Simulation summary

compound; space group; system; theory; remark; result
FeMn3Pd3; Cm; -; PBEsol+DMFT; not the ground state; "largest lasting moment of a d shell in the paramagnet 3.860 μB; largest instantaneous moment of a d shell 3.957 μB"
Rh3CoGa4; P4/mmm; (1 1 0) surface, thickness t = 6.3 Å; PBEsol+DMFT; -; "largest lasting moment of a d shell in the paramagnet 0.493 μB; largest instantaneous moment of a d shell 1.498 μB; mass enhancement of the quasiparticles 1.457"
MnCo4Ga5; P4/mmm; (1 1 0) surface, thickness t = 4.0 Å; PBEsol+DMFT; -; "largest lasting moment of a d shell in the paramagnet 3.648 μB; largest instantaneous moment of a d shell 3.774 μB"
CrSn2; P6_222; -; PBEsol+DMFT; -; "largest lasting moment of a d shell in the paramagnet 4.191 μB; largest instantaneous moment of a d shell 4.300 μB"
V4N; Pm-3m; -1% biaxial strain in the (110) plane; PBEsol+DMFT; -; "largest lasting moment of a d shell in the paramagnet 0.423 μB; largest instantaneous moment of a d shell 2.018 μB; mass enhancement of the quasiparticles 1.407"
CuMnO2; P-1; under uniaxial strain of -1% in the [100] direction; PBEsol+DMFT; -; "largest lasting moment of a d shell in the paramagnet 3.908 μB; largest instantaneous moment of a d shell 3.984 μB"
MnCu5; Amm2; -; PBEsol+DMFT; not the ground state; "largest lasting moment of a d shell in the paramagnet 3.376 μB; largest instantaneous moment of a d shell 3.543 μB"
ZnFe3S4; P-43m; -; PBEsol+DMFT; not the ground state; "largest lasting moment of a d shell in the paramagnet 1.220 μB; largest instantaneous moment of a d shell 2.128 μB; mass enhancement of the quasiparticles 2.504"
C6H14Cl4CoN2; P2_1/c; -; PBEsol+DMFT; -; "largest lasting moment of a d shell in the paramagnet 2.867 μB; largest instantaneous moment of a d shell 2.891 μB"
NbWS4; P2/m; -; PBEsol+DMFT; -; "largest lasting moment of a d shell in the paramagnet 0.136 μB; largest instantaneous moment of a d shell 1.675 μB; mass enhancement of the quasiparticles 1.049"
Ni2CuAl; R-3m; Ag substituting for Ni (next to 3 Al and 9 Ni), 25% Ag; PBEsol+DMFT; -; "largest lasting moment of a d shell in the paramagnet 0.355 μB; largest instantaneous moment of a d shell 1.019 μB"
Ru2IrCo3Ni2; Pmmm; (001)-plane biaxial strain: +0.75%; PBEsol+DMFT; -; "largest lasting moment of a d shell in the paramagnet 0.914 μB; largest instantaneous moment of a d shell 1.659 μB; mass enhancement of the quasiparticles 1.935"
Ti4PbSb; P-6m2; -; PBEsol+DMFT; -; "largest lasting moment of a d shell in the paramagnet 0.317 μB; largest instantaneous moment of a d shell 1.715 μB; mass enhancement of the quasiparticles 1.341"
Co2Ni4Pt3; C2/m; -; PBEsol+DMFT; -; "largest lasting moment of a d shell in the paramagnet 1.491 μB; largest instantaneous moment of a d shell 1.851 μB; mass enhancement of the quasiparticles 3.023"
MoRuAl; I4mm; -; PBEsol+DMFT; -; "largest lasting moment of a d shell in the paramagnet 0.115 μB; largest instantaneous moment of a d shell 1.768 μB; mass enhancement of the quasiparticles 1.125"
ZrTiZnGa; F222; -; PBEsol+DMFT; -; "largest lasting moment of a d shell in the paramagnet 0.308 μB; largest instantaneous moment of a d shell 1.680 μB; mass enhancement of the quasiparticles 1.187"
Ta2NbN3; P-62c; -; PBEsol+DMFT; -; "largest lasting moment of a d shell in the paramagnet 0.083 μB; largest instantaneous moment of a d shell 1.570 μB; mass enhancement of the quasiparticles 1.023"
ZrCrSi4C6; Pmm2; -; PBEsol+DMFT; -; "largest lasting moment of a d shell in the paramagnet 0.459 μB; largest instantaneous moment of a d shell 1.908 μB; mass enhancement of the quasiparticles 1.329"
CaRuO4; I4_1/a; (001)-plane biaxial strain: +0.5%; PBEsol+DMFT; -; "largest lasting moment of a d shell in the paramagnet 1.248 μB; largest instantaneous moment of a d shell 1.937 μB"
TiPS; P4/nmm; -; PBEsol+DMFT; -; "largest lasting moment of a d shell in the paramagnet 0.120 μB; largest instantaneous moment of a d shell 1.548 μB; mass enhancement of the quasiparticles 1.142"
BaCaTaNbO6; F-43m; on the lattice of BaSrTaNbO6; PBEsol+DMFT; -; "largest lasting moment of a d shell in the paramagnet 0.359 μB; largest instantaneous moment of a d shell 1.575 μB; mass enhancement of the quasiparticles 1.268"
HfMnAu4; P4/mmm; at a pressure of 8 GPa; PBEsol+DMFT; -; "largest lasting moment of a d shell in the paramagnet 3.828 μB; largest instantaneous moment of a d shell 3.924 μB"
Ca2PdPt3; R-3m; -; PBEsol+DMFT; -; "largest lasting moment of a d shell in the paramagnet 0.026 μB; largest instantaneous moment of a d shell 0.630 μB; mass enhancement of the quasiparticles 1.006"
LiRuNiGa; F-43m; -; PBEsol+DMFT; -; "largest lasting moment of a d shell in the paramagnet 0.201 μB; largest instantaneous moment of a d shell 1.444 μB; mass enhancement of the quasiparticles 1.346"